According to r²SCAN+U, RbMnF4·H2O (space group C2/c, no. 15) has a hole mass along an axis tilted 2° from [101] of 14 m₀ and a hole mass along an axis tilted 13° from [10−1] of 32 m₀.

According to r²SCAN, CaMg2TeO6 (space group R3, no. 146) has an in-plane (ab) hole effective mass of 8.0 m₀ and a hole mass parallel to the c-axis of 9.6 m₀.

According to r²SCAN+rVV10, K2PtSe2 (space group Immm) has a mh* along a of 0.92 m₀, a b-axis hole mass mh,b of 1.7 m₀ and a hole mass parallel to the c-axis of 26 m₀.

According to r²SCAN+U, Cs2UBr4F2 (space group C2/m, no. 12) has a b-axis hole mass mh,b of 4.2 m₀, a hole effective mass perpendicular to the ab plane of 7.5 m₀ and a mh* along a of 14 m₀.

At the r²SCAN level, Lu3Mg2VS8 (space group R-3m, no. 166) shows an in-plane (ab) hole effective mass of 5.5 m₀ and a hole mass parallel to the c-axis of 4.9 m₀.

At the r²SCAN+rVV10 level, Sr(ClO2)2 (space group Ccce) shows a mh* along a of 2.0 m₀, a b-axis hole mass mh,b of 2.8 m₀ and a hole mass parallel to the c-axis of 8.8 m₀.

At the r²SCAN+rVV10 level, Cs3Sm2TbS6 (space group C2/m, no. 12) shows a b-axis hole mass mh,b of 0.73 m₀, a mh* along a of 0.73 m₀ and a hole effective mass perpendicular to the ab plane of 4.5 m₀.

According to r²SCAN, Li8Ta2O9 (space group P-1, no. 2) has an effective hole mass along a direction 2° from the a axis of 6.8 m₀, an effective hole mass at 2 degrees from the direction perpendicular to the a–c plane of 8.9 m₀ and a valence-band hole effective mass at an angle of 3° to the reciprocal axis c* of 32 m₀.

According to r²SCAN, SmBS3 (space group Pna21) has a hole mass parallel to the c-axis of 1.2 m₀, a mh* along a of 3.4 m₀ and a b-axis hole mass mh,b of 4.7 m₀.

At the r²SCAN+rVV10 level, RbBPh4 (C24H20BRb) (space group I-42m, no. 121) shows an in-plane (ab) hole effective mass of 17 m₀ and a hole mass parallel to the c-axis of 12 m₀.

According to r²SCAN+rVV10, GdDySe2I2 (space group Pmm2, no. 25) has a b-axis hole mass mh,b of 0.78 m₀, a hole mass parallel to the c-axis of 0.98 m₀ and a mh* along a of 1.1 m₀.

At the r²SCAN+U level, Cu2NiV3(PO4)6 (space group P1, no. 1) shows a hole mass along an axis tilted 3° from [111] of 26 m₀.

According to r²SCAN+rVV10, C20H22N2O (space group P1) has an effective hole mass at 20 degrees from the direction perpendicular to the a–c plane of 3.2 m₀ and an effective hole mass along a direction 19° from the a axis of 4.7 m₀.

At the r²SCAN+rVV10 level, Na2SrZnSb2 (space group Pmc21, no. 26) shows a mh* along a of 0.17 m₀, a hole mass parallel to the c-axis of 0.82 m₀ and a b-axis hole mass mh,b of 6.4 m₀.

According to r²SCAN+rVV10, PbHgNpCl6 (space group P-31c, no. 163) has an in-plane (ab) hole effective mass of 5.0 m₀ and a hole mass parallel to the c-axis of 7.6 m₀.

According to r²SCAN, Sr2LaPaN4 (space group P2/m, no. 10) has a hole mass along an axis tilted 6° from [10−1] of 0.41 m₀, a hole mass along an axis tilted 6° from [101] of 3.2 m₀ and a b-axis hole mass mh,b of 4.2 m₀.